YCo<sub>2</sub>GeB [I4mm]
functional: DFT (r2SCAN)
free-carrier plasma frequency: 4.42 eV
root-mean-square Fermi velocity: 4.61 ×10⁵ m/s
resistivity–mean free path product (ρλ): 12.4 ×10⁻¹⁶ Ω m²
plasma frequency along the direction where it is lowest: 3.60 eV
maximum plasma energy ħω_p: 5.73 eV
resistivity scaling figure of merit ρλ for the best axis: 7.33 ×10⁻¹⁶ Ω m²

La<sub>2</sub>NiRu [P2<sub>1</sub>/m]
functional: DFT (r2SCAN)
formation energy from the elements: -0.25 eV/atom

Ti<sub>5</sub>ON<sub>4</sub> [Immm]
functional: r2SCAN+DMFT at 600 K with a fixed double counting
magnetic-ion character at the poorer band edge in DMFT, set to 0 if gapless or if a wide band determines the gap: 0.00 %

La<sub>3</sub>BiO [Pm-3m]
functional: r2SCAN+rVV10
density of states at the Fermi level: 1.01 per eV per atom

trigonal lithium niobate, bismuth substitutional on lithium, 1 in 8
functional: DFT (PBEsol)
remark: doubtful: the moment doesn't fit the electron count, so bands are partly filled on this k-mesh
total spin magnetic moment of the cell: 0.666 μB
highest spin magnetic moment among all atomic sites: 0.061 μB

gallium monoxide [Immm]
functional: DFT (r2SCAN)
electron polaron coupling constant α: 1.21
stabilisation energy of the electron polaron: 78 meV
electron polaron mass: 0.37 m_e
Frohlich coupling strength for holes: 2.14
binding energy E<sub>pol</sub> of a hole polaron: 142 meV
effective mass of the hole polaron: 1.1 m_e

La2CoRhO6 [P21/c]
functional: hybrid DFT (HSE06)
maximum absolute site-projected moment within Co spheres: 2.62 μB
maximum absolute site-projected moment within Rh spheres: 0.61 μB
maximum absolute site-projected moment within O spheres: 0.12 μB

Sr2Pd4Ge3As [P-4m2]
functional: DFT (r2SCAN)
free-carrier plasma frequency: 4.42 eV
root-mean-square Fermi velocity: 5.85 ×10⁵ m/s
resistivity–mean free path product (ρλ): 15.4 ×10⁻¹⁶ Ω m²
plasma frequency along the direction where it is lowest: 2.72 eV
maximum plasma energy ħω_p: 5.06 eV
resistivity scaling figure of merit ρλ for the best axis: 11.5 ×10⁻¹⁶ Ω m²

Ba<sub>2</sub>YF<sub>7</sub> [C2/c]
functional: DFT (r2SCAN)
EFG tensor eigenvalue V<sub>zz</sub> for Ba: -8.43 ×10²¹ V/m²
EFG asymmetry (Ba): 0.84
Ba quadrupolar coupling constant C<sub>Q</sub> (absolute value): 48.1 MHz
highest pure quadrupole resonance frequency of barium: 26.8 MHz
EFG tensor eigenvalue V<sub>zz</sub> for Y: -4.54 ×10²¹ V/m²
EFG asymmetry (Y): 0.58

(100)-oriented SrLa<sub>3</sub>MgAlO<sub>8</sub> surface [Amm2], top layer half a layer of O, then SrLaAlO<sub>2</sub> and, on the other side, top layer half a layer of O, then La<sub>2</sub>MgO<sub>2</sub>
functional: DFT (r2SCAN)
surface energy γ̄ (mean of top and bottom surfaces): 1.27 J/m^2
E − E<sub>VBM</sub> of occupied surface states: 0.23 eV
mean tensile surface stress averaged over in-plane directions: 1.1 N/m

BaAg<sub>2</sub>TiF<sub>8</sub> [P2/m], at 4 GPa
functional: HSE06+BSE
binding energy of the first direct exciton: 1.318 eV
lowest dipole-allowed exciton energy: 2.367 eV

Bi<sub>4</sub>O<sub>4</sub>Se<sub>3</sub> [Amm2]
functional: DFT (r2SCAN)
n (E ∥ a): 3.730
index of refraction for b-polarized light: 3.256
n (E ∥ c): 2.953